Task: estimate the r2SCAN result for AgWSbO6 [P-31c, trigonal].
Answer: average electron effective mass 0.68 mₑ

Task: estimate the r2SCAN result for Li3BiO3 [P-1, triclinic].
Answer: average electron effective mass 1.70 mₑ

Q: What does r2SCAN give for SrCa3O12 [C2, monoclinic]?
A: The average electron effective mass is 1.52 mₑ.

Q: What does r2SCAN+rVV10, without spin-orbit coupling, over all directions give for hexagonal InGaO3?
A: The average electron effective mass is 0.23 mₑ.

Q: What does r2SCAN+rVV10 give for Cs4CaCd3Cl12 [Im-3m]?
A: The average electron effective mass is 0.38 mₑ.

Task: estimate the PBEsol result for Cs4Rb4ZnHgBi4 [C2/m, monoclinic] (pressure: 0.5 GPa).
Answer: average electron effective mass 0.23 mₑ

Task: estimate the r2SCAN result for Pr2SiO4(CO3) [P-1].
Answer: average electron effective mass 3.20 mₑ

Q: What does r2SCAN give for Tb3CuSnSe7 [P63]?
A: The average electron effective mass is 0.55 mₑ.

Q: What does mBJ give for Zr3TiO8 [I-42m] (+1.6% biaxial strain in the (001) plane, other dimensions held) (remark: doubtful)?
A: The average electron effective mass is 3.04 mₑ.

Task: estimate the r2SCAN result for CmZnPO [R-3m, rhombohedral].
Answer: average electron effective mass 0.64 mₑ

Task: estimate the HSE06 result for In2O3 [Cmc21, orthorhombic].
Answer: average electron effective mass 0.31 mₑ
Measurements on In2O3 (cubic, Ia-3) find an electron mass of 0.3 m_e.

Q: What does rVV10 give for face-centered cubic Rn?
A: The average electron effective mass is 0.26 mₑ.